Calculated properties

formula & symmetry & case & theory & remark & result \\
\hline
Ho2O3 & Ia-3 & at 300 K & r2SCAN & - & phonon frequency below which 50% of the heat is carried for a grain size of 100 nm 72 cm^-1; phonon frequency below which 90% of the heat is carried for a grain size of 100 nm 148 cm^-1 \\
cadmium tin fluoride (CdSnF$_{6}$) & R$\bar{3}$, No. 148 & F$_{\mathrm{i}}$ & r²SCAN with HSE06 band edges & - & number of unpaired electrons per defect of charge +1 0.00; number of unpaired electrons per defect of charge 0 1; number of unpaired electrons per defect of charge -1 0.00 \\
beryllium cadmium tin phosphide (BeCdSn$_{2}$P$_{4}$) & I$\bar{4}$, No. 82 & at T = 600 K & r2SCAN & - & size of cubic forces relative to harmonic forces in per cent for classical thermal motion 24; percentage contribution of four-phonon processes to the scattering of heat-carrying phonons 15; percentage of lattice thermal conductivity from wave-like tunnelling 1 \\
MgFe2PdO6 & R3 & - & a search for hops corrected in HSE06 (with a learned potential, which alone relaxed some or all structures) & here with no correction for the supercell's size & lowest barrier to long-range interstitial Cu migration with the HSE06 hybrid functional 0.932 eV \\
magnesium manganese neptunium oxide (Mg$_{2}$MnNpO$_{8}$) & Cmmm, No. 65 & - & r2SCAN & - & nearest-neighbour Mn–O distance 1.78 Å; nearest-neighbour Np–O distance 1.92 Å; nearest-neighbour Mg–O distance 2.03 Å \\
Co-Ni-Cu-Al compound CoNi$_{2}$CuAl$_{4}$ & R$\bar{3}$m, No. 166 & - & r2SCAN & - & nearest-neighbour Ni–Al distance 2.45 Å; nearest-neighbour Co–Al distance 2.46 Å; nearest-neighbour Cu–Al distance 2.51 Å \\
Na$_{2}$Mg(SO$_{4}$)$_{2}$·16H$_{2}$O & P$\bar{1}$, No. 2 & - & r²SCAN+rVV10 & - & mean Bader basin volume V$_{Bader}$ of Na 8.4 Å^3; mean Bader basin volume V$_{Bader}$ of Mg 4.6 Å^3; mean Bader basin volume V$_{Bader}$ of H 1.9 Å^3; mean Bader basin volume V$_{Bader}$ of S 3.6 Å^3; mean Bader basin volume V$_{Bader}$ of O 18.6 Å^3 \\
monoclinic CeCl2F & C2/c & - & r²SCAN+U & - & average partial charge on cerium by Bader partitioning 2.24 e; average partial charge on chlorine by Bader partitioning -0.73 e; average partial charge on fluorine by Bader partitioning -0.77 e \\
BaCuSb & I41md & - & r²SCAN+rVV10 & - & energy above the ground-state hull 40 meV atom⁻¹; crystal binding energy relative to isolated atoms 3.85 eV/atom; crystallographic density D$_{x}$ 6.27 g cm⁻³; ΔH$_{f}$ (incl. SOC) -0.798 eV/atom \\
magnesium zinc oxide (Mg$_{2}$ZnO$_{3}$) & Pnma, No. 62 & ion: Mn2+, site: Mg & r²SCAN+U, scaled to measurement & - & r²SCAN+U emission energy E$_{em}$ of Mn²⁺ 1.70 eV \\
Ag-Cu-In-Sn compound Ag$_{3}$Cu$_{2}$InSn$_{2}$ & Pm, No. 6 & Cd$_{\mathrm{Ag}}$ (next to 2 Ag, 4 Cu, 2 In and 3 Sn), 1/12 substitution & r²SCAN+D3(BJ)-ATM+SOC & doubtful: it includes the strain energy of another functional's geometry & energy of substitution 0.12 eV \\
Ba-Sr-Au compound Ba$_{2}$SrAu$_{6}$ & P$\bar{3}$1m, No. 162 & v$_{\mathrm{Ba}}^{0}$, pure-element reservoirs, 27-atom supercell & HSE06 & doubtful: it includes the strain energy of another functional's geometry & formation enthalpy 3.31 eV \\
ordered Sn$_{0.25}$Ge$_{0.75}$O$_{2}$ & Immm, No. 71 & Ge$_{\mathrm{Sn}}$, optimal growth conditions for forming the defect & r²SCAN with HSE06 band edges & further charges may be stable; Its formation energy is below zero at every Fermi level, so either the crystal takes up this defect in bulk, or a competing phase that would limit it isn't listed & formation energy (E$_{F}$ = E$_{g}$/2) -0.48 eV \\
Na3TaSSe3 & R3m & - & HSE06 & - & heat of formation -1.14 eV/atom \\
K$_{2}$CdI$_{2}$F$_{2}$ & I4/mmm, No. 139 & - & r²SCAN shifted to the HSE06 gap+SOC & - & refractive index n (λ → ∞) 1.81; clamped-ion dielectric permittivity ε(∞) 3.28; n at 589 nm 1.86; birefringence Δn at long wavelengths 0.156; Δn at 589 nm 0.187; Abbe number 25 \\
CsCdSb & P63/mmc & - & PBEsol+D3(BJ) & doubtful: the gap is so narrow that the bands may be inverted & effective mass of electrons 0.03 m0 \\